Calculated properties

| crystal | space group | functional | calculated excess of the least direct gap over the band gap by DD-RSH-CAM [eV] |
|---|---|---|---|
| Zn2(BO3)(OH) | P2_1, No. 4 | DD-RSH-CAM with spin-orbit coupling | 0.19 |
| ZnGeO3 | C2/c, No. 15 | DD-RSH-CAM with spin-orbit coupling | 0.17 |
| CaPo | Fm-3m, No. 225 | DD-RSH-CAM with spin-orbit coupling | 0.30 |
| Ca3InP3 | Pnma, No. 62 | DD-RSH-CAM with spin-orbit coupling | 0.00 |
| BiBeSiBO6 | Pca2_1, No. 29 | DD-RSH-CAM with spin-orbit coupling | 0.00 |